Calculated properties

r2SCAN+U predicts that Ba4Cr2WMoO12 [R-3m, No. 166] has a ρ_calc of 7.19 g/cm3. r2SCAN with HSE06 band edges gives a native Se interstitial in Zn4SeS3 [P-43m, No. 215] (in the growth regime where the defect forms most readily) a ΔEf(q = +2) with the Fermi energy at the VBM of 1.75 eV and a ΔEf(q = +1) with the Fermi energy at the VBM of 1.97 eV. PBEsol gives CdZnSeTe [Pmm2, No. 25] (+2% biaxial strain parallel to (001)) a calculated lowest direct band-gap energy E_dir of 0.519 eV. PBEsol predicts that In4Sb3Bi [Amm2] has a frequency of the lowest Γ-point optical mode (negative values denote imaginary frequencies) of 22.90 cm⁻¹. r2SCAN gives Sr3In3Al2 [Cmcm] a Vzz at the Al nucleus of 0.55 ×10²¹ V/m², a quadrupole asymmetry parameter for aluminum of 0.48, a magnitude of the Al quadrupole coupling constant of 1.95 MHz and a highest nuclear quadrupole resonance frequency of aluminum of 0.561 MHz. r2SCAN gives CaYRh2 [P4/mmm] an ε2^inter(3 eV) of 7.3 and an ε2^inter(5 eV) of 10. r2SCAN gives CuAu-ordered CuInS2 [P-4m2] (-0.5% biaxial strain in the (001) plane) a frequency of the lowest Γ-point optical mode (negative values denote imaginary frequencies) of 66.25 cm⁻¹. r2SCAN gives AlP [P42/mnm, No. 136] (temperature: 300 K) a phonon thermal conductivity of 54 W/(m K), a kL (no isotope scattering) of 54 W/(m K), a κL at 100 nm grain size of 22 W/(m K), a thermal diffusivity due to phonons of 34 mm²/s, an isochoric heat capacity Cv of 1.59 MJ/(m³ K) and a heat-capacity-weighted relative anharmonic linewidth (% of phonon frequency) of 0.44. Experiment gives AlP (zincblende, F-43m) a thermal conductivity of 90 W/(m K) (298 K). r2SCAN + spin-orbit coupling predicts that PbInO(AsO4) [C2/c] has a SOC-induced valence-band spin splitting of 0.00 meV, a valence-band linear Rashba/Dresselhaus spin-splitting coefficient of 0.00 eV Å, a conduction-electron spin splitting of 0.00 meV and a spin-splitting coefficient α for conduction electrons of 0.00 eV Å. MS-PBEl predicts that substitutional Ga on the In site in Hf3InN2 [P63/mmc, No. 194] (substitution level 1/6) has a density of states within about 0.4 eV of the Fermi energy of 0.421 states/eV per atom. r2SCAN predicts that La2Ni6GaSi [C2/m, No. 12] has a hyperbolic bandwidth of 0.00 eV and an average interband ε₂ between 800 and 2500 nm of 44. phonons alone in r2SCAN, at 300 K predicts that CuIn2Se4 [Fd-3m, No. 227] (spin-orbit: if heavy) has a phonon-limited electrical resistivity at room temperature of 44.92 μΩ·cm and an electronic mean free path ℓ at room temperature from r²SCAN, with any spin–orbit coupling correction included of 7.3 nm. r2SCAN+rVV10 with HSE06 band edges gives a Te vacancy in Cd2TeSe [I-42d, No. 122] (remark: further charges may be stable) a transition level (2+/0) above Ev of 0.87 eV and a transition level (2+/0) below Ec of 0.59 eV. r2SCAN predicts that Ti2RhPt [P4/mmm, No. 123] has an absolute value of the spin moment μS at the Ti site (SOC included) of 0.46 μB. r2SCAN gives Zr2AlSb3 [P-4m2, No. 115] an unscreened Drude ħω_p of 3.75 eV, a smallest eigenvalue of the unscreened plasma frequency tensor of 1.58 eV, a lowest-energy plasmon of 16.88 eV, an opaque-surface solar absorptance α_sol of 52 %, a T_vis of a 10 nm film of 26 % and a hyperbolic bandwidth of 0.00 eV. r2SCAN predicts that Ni4CuBe8 [R-3m] has a net magnetic moment μ of 0.00 Bohr magnetons per atom.